DFT results

trigonal GaAsSiS (P3m1) / rev-vdW-DF2 / frequency of the lowest Γ-point optical mode (negative values denote imaginary frequencies): 69.50 cm⁻¹
tetragonal BiZn4CsAs2 (P4/mmm), uniaxial strain ∥ [001]: +2%, transverse dimensions constant / r2SCAN meta-GGA / frequency of the lowest Γ-point optical mode (negative values denote imaginary frequencies): -40.42 cm⁻¹
cubic RuMoV2 (Fm-3m) / optB86b-vdW / frequency of the lowest Γ-point optical mode (negative values denote imaginary frequencies): 195.1 cm⁻¹
monoclinic ordered GeS1.5Se0.5 (Pm) / r2SCAN+rVV10 / frequency of the lowest Γ-point optical mode (negative values denote imaginary frequencies): 101.6 cm⁻¹
orthorhombic CrTi2 (Cmcm), at 8 GPa / HSE06 hybrid DFT / frequency of the lowest Γ-point optical mode (negative values denote imaginary frequencies): 109.7 cm⁻¹
cubic Sc4PSe3 (Pm-3m), biaxial ε_∥ = +2%, (111) plane / HSE03 / frequency of the lowest Γ-point optical mode (negative values denote imaginary frequencies): 78.81 cm⁻¹
monoclinic ordered HfS0.5Se1.5 (Pm) / r2SCAN+D3(BJ) / frequency of the lowest Γ-point optical mode (negative values denote imaginary frequencies): 58.97 cm⁻¹
orthorhombic Ti3TaC4 (Cmmm) / PET-OMat-S (machine-learned potential) / frequency of the lowest Γ-point optical mode (negative values denote imaginary frequencies): 171.9 cm⁻¹
orthorhombic Zr3LaN4 (Cmmm) / MACE-MPA-0 (machine-learned potential) / frequency of the lowest Γ-point optical mode (negative values denote imaginary frequencies): 96.40 cm⁻¹
rhombohedral InZnF6 (R-3) / r2SCAN meta-GGA / frequency of the lowest Γ-point optical mode (negative values denote imaginary frequencies): 114.1 cm⁻¹
MgZrZn (P4/nmm), +3.6% biaxial strain in the (001) plane, other dimensions held / PET-MAD-S 1.6 (machine-learned potential) (remark: doubtful: it relaxed to a cell whose proportions differ from the given one's by over 8%) / frequency of the lowest Γ-point optical mode (negative values denote imaginary frequencies): 81.00 cm⁻¹
monoclinic ordered Zr0.5Ti0.5Te3 (Pm) / rVV10 / frequency of the lowest Γ-point optical mode (negative values denote imaginary frequencies): 33.16 cm⁻¹
chalcopyrite CuBSe2 (I-42d), +3% uniaxial strain along [110], other dimensions held / GGA-PBEsol / frequency of the lowest Γ-point optical mode (negative values denote imaginary frequencies): 72.38 cm⁻¹ / average high-frequency dielectric constant: 10.01 / zero-frequency electronic refractive index (directional average): 3.164
MgCd2S3 (P3m1), -2% biaxial strain in the (0001) plane / r2SCAN meta-GGA / frequency of the lowest Γ-point optical mode (negative values denote imaginary frequencies): 26.69 cm⁻¹ / average high-frequency dielectric constant: 4.812 / zero-frequency electronic refractive index (directional average): 2.194
orthorhombic SnGe2 (Imm2) / GGA-PBEsol / frequency of the lowest Γ-point optical mode (negative values denote imaginary frequencies): 53.07 cm⁻¹
monoclinic Sc2Te3 (C2/c) / PET-OMAD-S (machine-learned potential) / frequency of the lowest Γ-point optical mode (negative values denote imaginary frequencies): 41.34 cm⁻¹
tetragonal CaGeN (P4/nmm) / HSE06 hybrid DFT / frequency of the lowest Γ-point optical mode (negative values denote imaginary frequencies): 130.9 cm⁻¹
monoclinic YNa2SbTe4 (P2/m), with the lattice vectors of Na2LaSbTe4 / GGA-PBEsol / frequency of the lowest Γ-point optical mode (negative values denote imaginary frequencies): 40.88 cm⁻¹
LiVSe3 (Cm) / optB88-vdW / frequency of the lowest Γ-point optical mode (negative values denote imaginary frequencies): 66.58 cm⁻¹
trigonal Zn2Ni2NbTi (P-3m1), at 10 GPa / PET-OMAD-S (machine-learned potential) / frequency of the lowest Γ-point optical mode (negative values denote imaginary frequencies): 94.18 cm⁻¹
monoclinic SnSi4Ge2C (Pm) / PET-OMAD-S (machine-learned potential) / frequency of the lowest Γ-point optical mode (negative values denote imaginary frequencies): 66.02 cm⁻¹
tetragonal ordered In0.25Ga0.5Al0.25As (P-42m) / MACE-MPA-0 (machine-learned potential) / frequency of the lowest Γ-point optical mode (negative values denote imaginary frequencies): 62.61 cm⁻¹
cubic WVSr2O6 (Fm-3m) / r2SCAN meta-GGA (remark: not the ground state; doubtful) / frequency of the lowest Γ-point optical mode (negative values denote imaginary frequencies): -83.33 cm⁻¹
rhombohedral ordered InP0.6Sb0.4 (R3m) / r2SCAN meta-GGA / frequency of the lowest Γ-point optical mode (negative values denote imaginary frequencies): 27.92 cm⁻¹
C5H5NO3 (Pnma), at 2 GPa / r2SCAN+D3(BJ) / frequency of the lowest Γ-point optical mode (negative values denote imaginary frequencies): -34.41 cm⁻¹
trigonal AlGa2Sb3 (P3m1) / GGA-PBEsol / frequency of the lowest Γ-point optical mode (negative values denote imaginary frequencies): 28.13 cm⁻¹
rhombohedral Bi2Pt2Pd (R-3m) / PET-OMat-S (machine-learned potential) / frequency of the lowest Γ-point optical mode (negative values denote imaginary frequencies): 70.13 cm⁻¹
tetradymite-type Bi2Se2Te, biaxial ε_∥ = -0.75%, (0001) plane / rVV10 / frequency of the lowest Γ-point optical mode (negative values denote imaginary frequencies): 41.09 cm⁻¹
tetragonal Al3Co2Ti (P4/mmm) / GGA-PBEsol / frequency of the lowest Γ-point optical mode (negative values denote imaginary frequencies): 156.4 cm⁻¹ / ab-plane electron-phonon resistivity at room temperature: 13.14 μΩ cm / phonon-limited electrical resistivity ρ_c at room temperature: 16.50 μΩ cm / λ: 0.176 / electron mean free path at room temperature: 12.71 nm
tetragonal ordered Sc4ZrZn0.5Hg0.5 (I4/mmm), ε_[110] = +2%, uniaxial / r2SCAN meta-GGA / frequency of the lowest Γ-point optical mode (negative values denote imaginary frequencies): 58.62 cm⁻¹
cubic PbZr3Ba4O12 (Im-3m), uniaxial strain ∥ [111]: +1.6%, transverse dimensions constant / SevenNet-l3i5 (machine-learned potential) / frequency of the lowest Γ-point optical mode (negative values denote imaginary frequencies): 38.32 cm⁻¹
monoclinic SnAuAg4 (C2), uniaxial strain ∥ [001]: -3.6%, transverse dimensions constant / PET-MAD-S 1.6 (machine-learned potential) / frequency of the lowest Γ-point optical mode (negative values denote imaginary frequencies): 65.14 cm⁻¹